Calculated properties

CuCrTe2 in R-3m; HSE06; net magnetization: 0.8 μB/atom
VPbKCl6 in P312; r2SCAN+U+rVV10 shifted to the HSE06 gap; theoretical absorption edge offset above Eg: 0.04 eV; E_onset (direct absorption, α = 10/μm): 3.56 eV; direct optical absorption coefficient α at λ = 589 nm: 0.00 per μm; ideal solar cell efficiency for a 0.5 μm thick absorber with direct absorption only: 10.2 %
Sn2MnZr3Hf3 in P-62m; r²SCAN; shortest Hf–Mn distance: 2.64 Å; shortest Hf–Sn distance: 3.00 Å; shortest Zr–Sn distance: 3.03 Å
ZrNi2Cu in Pmmn; r²SCAN; plasma frequency: 4.19 eV; root-mean-square Fermi velocity: 4.28 ×10⁵ m/s; ρ0λ product: 13.1 ×10⁻¹⁶ Ω m²; lowest Drude plasma frequency: 2.95 eV; maximum plasma frequency: 4.78 eV; figure of merit ρλ along the optimal transport axis: 10.5 ×10⁻¹⁶ Ω m²
Pd7Ca2SrB2 in R-3m; r²SCAN; R at λ = 450 nm: 50 %; R at λ = 550 nm: 57 %; R at λ = 633 nm: 56 %; R at λ = 650 nm: 57 %
ZrHf3As4 in P3m1; r²SCAN; interband part of Im ε(ω) at a photon energy of 3 eV: 9.6; interband part of Im ε(ω) at a photon energy of 5 eV: 10
GaIn4PAs4 in Imm2; r2SCAN+SOC; average volume per atom: 27 Å³ per atom
URb2I2Br4 in C2/m; r2SCAN+U; heat of formation: -1.7 eV atom⁻¹
ZnCd2Sn2Te5 in R3m; r2SCAN+D3(BJ)-ATM; heat of formation: -0.3 eV atom⁻¹
AlTi(BO3)2 in P2/c; r2SCAN+U (remark: without scattering by spins); κph,a (300 K, r2SCAN+U BTE): 16.95 W/(m·K); r2SCAN+U phonon thermal conductivity in the b direction at room temperature from the Boltzmann transport equation: 15.31 W/(m·K); lattice thermal conductivity along the c axis at room temperature (BTE, r2SCAN+U): 13.11 W/(m·K); maximum directional κL at room temperature from the r2SCAN+U phonon Boltzmann transport equation: 17.76 W/(m·K); directionally averaged isotopically pure lattice thermal conductivity κ_lat at room temperature from the Boltzmann transport equation with r²SCAN+U: 15.57 W/(m·K)
CaLa2Ni9 in R3m; r²SCAN; elastic constant C11: 188 GPa; elastic constant C12: 99.3 GPa; elastic constant C13: 79.2 GPa; elastic constant C33: 200 GPa; elastic constant C44: 45.5 GPa; elastic constant C14: 8.6 GPa
AlCdSbTe in R3m; r2SCAN and r2SCAN+rVV10; n (E ⊥ c): 2.973; index of refraction for c-polarized light: 3.034
Cu2ZrP2 in P-3m1, n-type carriers; r2SCAN+SOC (remark: The undoped crystal's own electrons and holes change the coefficient by 10 μV/K or more up to 10²¹ per cm³ at 300 K, up to 10²¹ at 600 K and up to 10²¹ at 900 K, and the second set's often at heavier doping and lower temperature too. Those values hang on the overlap, and on giving electrons and holes the same relaxation time. r2SCAN can close a real gap. HSE06 gives these bands no gap); maximum power factor divided by relaxation time at room temperature: 0.35 ×10¹⁰ W/(m K² s); maximum power factor divided by relaxation time at 600 K: 1.2 ×10¹⁰ W/(m K² s); maximum power factor divided by relaxation time at 900 K: 2.4 ×10¹⁰ W/(m K² s)
Ga2CoMn in I4/mmm; r²SCAN; energy of cohesion: 3.57 eV atom⁻¹; theoretical density: 8.04 g/cm^3
C20H24Cd2Cl4N2O4 in P-1; r2SCAN+rVV10; average volume per atom: 11 Å³ per atom
CuBr (100)/InGaAs2 (001) [zincblende (100)] junction, coincidence cell 3; r2SCAN+rVV10 with HSE06 band edges (remark: not checked against measurements); ΔEv (CuBr relative to InGaAs2): -0.14 eV; ΔEc (CuBr relative to InGaAs2): 1.49 eV
ZnTb2BaO5 in Pnma; r²SCAN; static relative permittivity: 20
half-Heusler TiFeTe; r²SCAN; LTC in the direction of easiest heat flow at room temperature from the phonon Boltzmann equation at the r2SCAN level: 24.17 W/(m·K)
I-42d ZnGeAs2(110) on I-42d CuAlSe2(110); r2SCAN+rVV10 (remark: not checked against measurements); ΔEv (ZnGeAs2 relative to CuAlSe2): 0.35 eV; ΔEc (ZnGeAs2 relative to CuAlSe2): -0.57 eV
RhMg3Sc4 in P4/mmm; r²SCAN; heat of formation: -0.3 eV atom⁻¹
Ti2SiN in R-3m; r²SCAN; lowest ω_opt(Γ) (< 0 if imaginary): 176.4 1/cm
RbAlSe2O7 in R-3m; r²SCAN; average Bader charge of Rb: 0.91 e; average Bader charge of Al: 2.61 e; average Bader charge of Se: 2.58 e; average Bader charge of O: -1.24 e
β-ZrSi in Cmcm; r²SCAN; frequency of the highest phonon mode: 420 1/cm; average phonon frequency: 253 1/cm; TD derived from the average phonon frequency: 486 K; max. phononic bandgap width: 65 1/cm; ZPE: 47.1 meV atom⁻¹; gravimetric heat capacity at constant volume (298 K): 0.365 kJ/(kg K)
InTlK2O4 in P2/m, Sn-for-In substitution, sublattice concentration 1/4; LDA (remark: doubtful: it includes the strain energy of another functional's geometry); substitution energy E_sub: 0.2 eV